Simulation summary

LuNi₅ in P6/mmm
functional: r2SCAN
total magnetic moment: 1.91 μB per formula unit

LaCrH₆ in R3̄m
functional: r2SCAN+SOC
remark: not the ground state
total magnetic moment: 3.00 μB per formula unit

RuSb₂O₆ in P4₂/mnm
functional: r2SCAN
total magnetic moment: 0.20 μB per formula unit

TiMoN2 in P-3m1
functional: PBEsol
total magnetic moment: 0.31 μB per formula unit

RhAgP₂O₈ in C2/m
functional: PBEsol
total magnetic moment: 0.00 μB per formula unit

Ba₆Cu₃Sn₃SbTe₁₆ in R3c
functional: HSE06
total magnetic moment: 0.00 μB per formula unit

CsAlTe2 in C2/m
functional: r2SCAN+rVV10
total magnetic moment: 0.00 μB per formula unit

wurtz-stannite Cu₂MnSiS₄
functional: r2SCAN
total magnetic moment: 0.00 μB per formula unit

Ru3Ge in Fm-3m
functional: PBEsol
remark: another spin order may be lower
total magnetic moment: 1.49 μB per formula unit

Ti₅(CN₂)N₅ in Pmmm
functional: r2SCAN
total magnetic moment: 0.00 μB per formula unit

HfNb₅Mo₄ in R3̄m
functional: r2SCAN
total magnetic moment: 0.00 μB per formula unit

BaMn₂Sb₂ in I4/mmm
functional: HSE06
total magnetic moment: 0.00 μB per formula unit

Ba₄Mn₂O₇ in Cmce
functional: r2SCAN
total magnetic moment: 0.00 μB per formula unit

CoTe₂I in P1̄
functional: r2SCAN+rVV10
total magnetic moment: 0.00 μB per formula unit

MnSc₃Se₆ in R3̄
functional: r2SCAN
total magnetic moment: 4.0 μB per formula unit

KGa₂H₂Te in Cm
functional: r2SCAN
total magnetic moment: 0.00 μB per formula unit